Computed values

crystal; space group; system; method; remark; result
ordered MgSn0.5Ge0.5N2; Pmn21; at a temperature of 300 K; r2SCAN; -; "upper cut-off frequency enclosing 50% of the integrated spectral thermal conductivity κ(ω) 70 cm⁻¹; upper cut-off frequency enclosing 90% of the integrated spectral thermal conductivity κ(ω) 190 cm⁻¹"
Ru3Zr2Sb2; R3m; free carriers (electrons); r2SCAN + spin-orbit coupling; The undoped crystal's own electrons and holes change the coefficient by 10 μV/K or more up to 10¹⁹ per cm³ at 600 K and up to 10²⁰ at 900 K, and the second set's often at heavier doping and lower temperature too. Those values, of which some even have their sign reversed, hang on the gap, and on giving electrons and holes the same relaxation time. HSE06 gives these bands a gap of 1.15 eV; "Seebeck coefficient α for a doping density of 1e+18/cm³ at 600 K -199 μV/K; Seebeck coefficient α for a doping density of 1e+19/cm³ at 600 K -652 μV/K; Seebeck coefficient α for a doping density of 1e+20/cm³ at 600 K -467 μV/K; Seebeck coefficient α for a doping density of 1e+21/cm³ at 600 K -270 μV/K"
ZrAgSr2Se5; Cmc21; -; r2SCAN+rVV10; -; "main component Vzz of the EFG tensor at Ag -4.10 ×10²¹ V/m²; Ag quadrupolar asymmetry parameter ηQ 0.09; main component Vzz of the EFG tensor at Zr -4.01 ×10²¹ V/m²; Zr quadrupolar asymmetry parameter ηQ 0.21; magnitude of the Zr quadrupole coupling constant 17.1 MHz; frequency of the uppermost Zr NQR line 5.07 MHz"
SrAu2In; P63/mmc; -; r2SCAN; -; ρλ product along the least favorable axis 25.0 ×10⁻¹⁶ Ω m²
PdCdNa2Cl6; P1; -; r2SCAN+rVV10 shifted to the HSE06 gap; -; "589 nm refractive index along an indicatrix axis inclined at 58° to a 1.79; 589 nm refractive index along an indicatrix axis inclined at 30° to b 1.97; 589 nm refractive index along an indicatrix axis inclined at 42° to a 2.02"
ordered Cd0.5Zn0.5Se0.5S0.5; P3m1; -; r2SCAN; -; enthalpy of formation -0.83 eV atom⁻¹
CrMn2O5; P2/c; -; r2SCAN+U; -; "Bader partial charge averaged over Mn sites 1.92 e; Bader partial charge averaged over Cr sites 1.91 e; Bader partial charge averaged over O sites -1.15 e"
Ru4TaSc3(001); I4/mmm; -; r2SCAN; -; specific surface energy 2.58 J/m²
NaPd5As2; Immm; -; r2SCAN; -; "ħω_p 3.57 eV; rms electron group velocity at EF 4.39 ×10⁵ m/s; electrical resistivity times electron MFP 18.9 ×10⁻¹⁶ Ω m²; lowest plasma frequency ωp 2.85 eV; Drude plasma energy (maximum over directions) 4.29 eV; ρ × λ (best axis) 13.7 ×10⁻¹⁶ Ω m²"
BeCs2O2; I4/mmm; -; PBEsol+D3(BJ); -; enthalpy of formation -1.77 eV atom⁻¹
NiCoFeO4; Imma; -; r2SCAN+U; -; computed Eg (direct) 1.66 eV
Pb(111)/BeO(10−10) interface; -; -; r2SCAN+rVV10; this method failed a lab check: a work of adhesion's change between two substrates; "work of separation 0.39 J/m²; adhesion work (no more than twice the surface energy of the metal) 0.39 J/m²"
SnRh2LaSb; P4/nmm; -; r2SCAN; -; mass density 8.96 g/cm^3
P-3m1 Ge2Sb2Te5(0001) on Fm-3m Cs2GeF6(111); -; -; r2SCAN+rVV10 with HSE06 band edges; -; "Ev(Ge2Sb2Te5) - Ev(Cs2GeF6) 5.36 eV; Ec(Ge2Sb2Te5) - Ec(Cs2GeF6) -3.10 eV"
GaCoNa2O4; R-3m; -; r2SCAN+U; -; "magnitude of the Co quadrupole coupling constant 13.9 MHz; frequency of the uppermost Co NQR line 2.97 MHz; main component Vzz of the EFG tensor at Ga 1.74 ×10²¹ V/m²; Ga quadrupolar asymmetry parameter ηQ 0.00; magnitude of the Ga quadrupole coupling constant 7.19 MHz; frequency of the uppermost Ga NQR line 3.60 MHz"
Ga2SiSe; I-42d; Si-on-Se antisite; r2SCAN with HSE06 band edges; -; "(0/−) charge transition level above the VBM 0.23 eV; (0/−) charge transition level below the CBM 1.53 eV; (−/2−) charge transition level above the VBM 0.53 eV; (−/2−) charge transition level below the CBM 1.22 eV"